Computed values

Task: estimate the optB88-vdW result for CsRb3P2Br10 (space group Pmm2, orthorhombic) (under an applied pressure of 0.5 GPa) (remark: doubtful).
Answer: electron band mass 0.63 m_e

Task: estimate the r2SCAN meta-GGA result for Ba6Sc2Ga4O15 (space group P2/c, monoclinic).
Answer: electron band mass 0.58 m_e

Q: What does r2SCAN meta-GGA give for TlCuF3 (space group I4/mcm, tetragonal)?
A: The electron band mass is 4.00 m_e.

Q: What does DFT (PBEsol) give for Ca4Mg2As2BiSb (space group Cm) (+0.5% uniaxial strain along [001])?
A: The electron band mass is 0.29 m_e.

Task: estimate the r²SCAN+U result for Mn2VSbO6 (space group P2_1/c, monoclinic).
Answer: electron band mass 11.00 m_e

Task: estimate the HSE06 with spin-orbit coupling where it matters, over all directions result for double perovskite Sr2AlTaO6 (space group Fm-3m).
Answer: electron band mass 0.97 m_e

Q: What does DFT (PBEsol) give for RbKNa2SeS (space group Imm2, orthorhombic)?
A: The electron band mass is 0.26 m_e.

Task: estimate the r2SCAN meta-GGA result for Sr3AlGaAs4 (space group C2, monoclinic).
Answer: electron band mass 0.40 m_e

Q: What does r2SCAN meta-GGA give for Y2Bi2O7 (space group Cm, monoclinic)?
A: The electron band mass is 2.50 m_e.

Q: What does DFT (PBEsol) give for HP-Bi2O3 (space group P31c)?
A: The electron band mass is 0.32 m_e.

Q: What does r2SCAN meta-GGA give for SrRhPuO6 (space group P-31c)?
A: The electron band mass is 6.60 m_e.

Q: What does rVV10 give for a two-dimensional crystal of MoTe2 (space group P-6m2, hexagonal) (layer number N = 1)?
A: The electron band mass is 0.59 m_e.